Li2ZrWO6 (P4/m) was studied in r²SCAN+rVV10, where its unit cell volume (Z = 1) equals 115.7 Å³.

CaCr2O6 (C2/c) was studied in r²SCAN+rVV10, where its unit cell volume equals 398.9 Å³ and its number of atoms in the cell equals 36.

tetragonal LaPd5Au2 (P4/mmm) was studied in r²SCAN, where its unit cell volume equals 139.4 Å³ and its number of atoms in the cell equals 8.

orthorhombic ordered BeCdS0.5Te1.5 (Pmm2) was studied in BLYP+D4, where its unit cell volume equals 205.3 Å³ and its number of atoms in the cell equals 8.

triclinic Zn30OTe24S5 (P1) was studied in HSEsol, where its unit cell volume equals 1535 Å³ and its number of atoms in the cell equals 60.

Within SOGGA, tetragonal Mg2TiVIr2Zn2 (P-4m2) is found to have a unit cell volume of 115.2 Å³, a number of formula units Z of 1 and a volume per atom of 14.40 Å³.

BaZnOS (Cmcm) was studied in AM05, where its unit cell volume equals 305.6 Å³ and its number of formula units Z equals 4.

CaBi2 (Cmcm) was studied in OFR2, where its unit cell volume (12 atoms) equals 361.6 Å³.

Within SevenNet-l3i5 (machine-learned potential), tetragonal Hg2CdSeTe2 (I-4m2) is found to have a unit cell volume (12 atoms) of 416.4 Å³.

Within revTPSS, Li2TiTeO6 (R3) is found to have a unit cell volume (hexagonal axes) of 299.5 Å³ and a number of atoms in the cell of 30.

ScTi3Sb2P2 (P3m1) was studied in PET-OMat-S (machine-learned potential), where its unit cell volume (Z = 1) equals 151.4 Å³ and its volume per atom equals 18.93 Å³.

Sr2MnRh2 (Immm) was studied in r²SCAN, where its unit cell volume (10 atoms) equals 231.1 Å³.